rVV10 run on MnPbSeTe (P4mm) (remark: not the ground state) finished: unit-cell volume = 118.2 Å³, number of formula units Z = 1
GGA-PBEsol run on Bi2InAu2Ag (P-4m2) finished: unit cell volume (Z = 1) = 148.2 Å³, volume per atom = 24.71 Å³